{"compound": "C2H4Li2N2O6S", "space_group": "P2_1/c", "method": "r2SCAN+rVV10", "shear modulus [GPa]": 17.1, "Young's modulus [GPa]": 44.8, "Poisson ratio": 0.31, "density [g/cm³]": 2.07, "hydrostatic bulk modulus [GPa]": 38.8, "universal anisotropy index": 0.54}
{"compound": "CoFeZrGe2", "space_group": "I-4m2", "method": "r²SCAN", "shear modulus [GPa]": 55.3, "Young's modulus [GPa]": 147, "Poisson ratio": 0.33, "density [g/cm³]": 7.72, "hydrostatic bulk modulus [GPa]": 147, "universal anisotropy index": 0.32}
{"compound": "Al4MnY", "space_group": "Pmma", "method": "r²SCAN", "shear modulus [GPa]": 65.7, "Young's modulus [GPa]": 158, "Poisson ratio": 0.20, "density [g/cm³]": 3.95, "hydrostatic bulk modulus [GPa]": 89.1, "universal anisotropy index": 0.20}
{"compound": "Fe15Mn2Sm2", "space_group": "R-3m", "method": "r²SCAN", "shear modulus [GPa]": 48}
{"compound": "PtNi2O4", "space_group": "Imma", "method": "r2SCAN+U", "shear modulus [GPa]": 50, "Young's modulus [GPa]": 136}
{"compound": "IrCuZnGa", "space_group": "I-4m2", "method": "r²SCAN", "shear modulus [GPa]": 59.8, "Young's modulus [GPa]": 162, "Poisson ratio": 0.35, "density [g/cm³]": 12.2, "hydrostatic bulk modulus [GPa]": 185, "universal anisotropy index": 0.97}
{"compound": "NiBi2O6", "space_group": "P4_2/mnm", "method": "r2SCAN+U", "shear modulus [GPa]": 66.9, "Young's modulus [GPa]": 175, "Poisson ratio": 0.31, "density [g/cm³]": 8.38, "hydrostatic bulk modulus [GPa]": 150, "universal anisotropy index": 2.0}
{"compound": "rhombohedral Ni7La2", "method": "r²SCAN", "shear modulus [GPa]": 47, "Young's modulus [GPa]": 127}